We ran r2SCAN meta-GGA on HfCu4Cd [F-43m, No. 216] and found that its r2SCAN-calculated λ × mean-squared phonon energy is 19 meV² and its electron-phonon-coupling-weighted log-average phonon energy is 13.9 meV.